[r2SCAN+rVV10] Sr₄AsS₂Cl [I4/mmm]: EFG Vzz (As) = -3.29 ×10²¹ V/m², electric field gradient asymmetry η at the arsenic nucleus = 0.00, abs(CQ) for As = 24.7 MHz, highest ν_NQR(As) = 12.4 MHz, EFG Vzz (S) = 0.38 ×10²¹ V/m², electric field gradient asymmetry η at the sulfur nucleus = 0.00
[r2SCAN+rVV10] CuC4N2H4Cl2 [C2/m]: EFG Vzz (N) = -6.50 ×10²¹ V/m², electric field gradient asymmetry η at the nitrogen nucleus = 0.48, abs(CQ) for N = 3.21 MHz, highest ν_NQR(N) = 2.80 MHz, EFG Vzz (H) = 2.79 ×10²¹ V/m², electric field gradient asymmetry η at the hydrogen nucleus = 0.07
[r2SCAN+rVV10] Tl₃USn₂S₆ [C2/m]: EFG Vzz (Sn) = -0.67 ×10²¹ V/m², electric field gradient asymmetry η at the tin nucleus = 0.07
[r2SCAN] Sr₂ZnTeS₅ [Cmc2₁]: EFG Vzz (Zn) = 8.33 ×10²¹ V/m², electric field gradient asymmetry η at the zinc nucleus = 0.25, abs(CQ) for Zn = 24.6 MHz, highest ν_NQR(Zn) = 7.28 MHz, EFG Vzz (Te) = -8.56 ×10²¹ V/m², electric field gradient asymmetry η at the tellurium nucleus = 0.64
[r2SCAN] W₃B₂ [Immm]: EFG Vzz (B) = 0.51 ×10²¹ V/m², electric field gradient asymmetry η at the boron nucleus = 0.25, abs(CQ) for B = 0.496 MHz, highest ν_NQR(B) = 0.251 MHz
[r2SCAN] CaSn₃O(PO₄)₃ [P2₁/m]: EFG Vzz (Ca) = -5.44 ×10²¹ V/m², electric field gradient asymmetry η at the calcium nucleus = 0.51, abs(CQ) for Ca = 5.37 MHz, highest ν_NQR(Ca) = 1.12 MHz
[r2SCAN] Ni₂TiGa [P6₃/mmc]: EFG Vzz (Ni) = -2.82 ×10²¹ V/m², electric field gradient asymmetry η at the nickel nucleus = 0.00, abs(CQ) for Ni = 11.0 MHz, highest ν_NQR(Ni) = 5.52 MHz, EFG Vzz (Ti) = 8.47 ×10²¹ V/m², electric field gradient asymmetry η at the titanium nucleus = 0.00
[r2SCAN] LaHf₂Sn [Cmcm]: EFG Vzz (La) = -1.69 ×10²¹ V/m², electric field gradient asymmetry η at the lanthanum nucleus = 0.01, abs(CQ) for La = 8.41 MHz, highest ν_NQR(La) = 1.80 MHz, EFG Vzz (Sn) = 1.52 ×10²¹ V/m², electric field gradient asymmetry η at the tin nucleus = 0.04
[r2SCAN] Rb₂LiBO₃ [C2]: EFG Vzz (Li) = 0.27 ×10²¹ V/m², electric field gradient asymmetry η at the lithium nucleus = 0.33, abs(CQ) for Li = 0.263 MHz, highest ν_NQR(Li) = 0.134 MHz, EFG Vzz (B) = 2.58 ×10²¹ V/m², electric field gradient asymmetry η at the boron nucleus = 0.16
[r2SCAN+U+rVV10] vanadium(III) bromide [P-1]: EFG Vzz (V) = -8.23 ×10²¹ V/m², electric field gradient asymmetry η at the vanadium nucleus = 0.05, abs(CQ) for V = 10.3 MHz, highest ν_NQR(V) = 2.22 MHz
[r2SCAN] BaCdGe [P6₃/mmc]: EFG Vzz (Ge) = -5.98 ×10²¹ V/m², electric field gradient asymmetry η at the germanium nucleus = 0.00, abs(CQ) for Ge = 28.3 MHz, highest ν_NQR(Ge) = 4.72 MHz
[r2SCAN] MgAu8Ga2 [P-1]: EFG Vzz (Mg) = 2.17 ×10²¹ V/m², electric field gradient asymmetry η at the magnesium nucleus = 0.24, abs(CQ) for Mg = 10.4 MHz, highest ν_NQR(Mg) = 3.10 MHz, EFG Vzz (Ga) = -2.46 ×10²¹ V/m², electric field gradient asymmetry η at the gallium nucleus = 0.73
[r2SCAN+rVV10] La5BiSb4 [Immm]: EFG Vzz (Bi) = -1.66 ×10²¹ V/m², electric field gradient asymmetry η at the bismuth nucleus = 0.14, abs(CQ) for Bi = 17.0 MHz, highest ν_NQR(Bi) = 2.82 MHz
[r2SCAN] CaMgCu [P-62m]: EFG Vzz (Ca) = -0.64 ×10²¹ V/m², electric field gradient asymmetry η at the calcium nucleus = 0.30, abs(CQ) for Ca = 0.627 MHz, highest ν_NQR(Ca) = 0.133 MHz, EFG Vzz (Mg) = -0.52 ×10²¹ V/m², electric field gradient asymmetry η at the magnesium nucleus = 0.69
[r2SCAN+rVV10] C₁₀H₁₆O [P2₁]: EFG Vzz (O) = -16.8 ×10²¹ V/m², electric field gradient asymmetry η at the oxygen nucleus = 0.31, abs(CQ) for O = 10.4 MHz, highest ν_NQR(O) = 3.06 MHz
[r2SCAN] Pd₂ZrAl [R-3m]: EFG Vzz (Pd) = 3.92 ×10²¹ V/m², electric field gradient asymmetry η at the palladium nucleus = 0.00, abs(CQ) for Pd = 62.6 MHz, highest ν_NQR(Pd) = 18.8 MHz, EFG Vzz (Zr) = -4.08 ×10²¹ V/m², electric field gradient asymmetry η at the zirconium nucleus = 0.00